Calculated properties

PBE run on AlBAs2 [P-4m2] (remark: doubtful: the cell and its end members may not have kept one structure) finished: mixing enthalpy with respect to F-43m AlAs and F-43m BAs = 219.6 meV per atom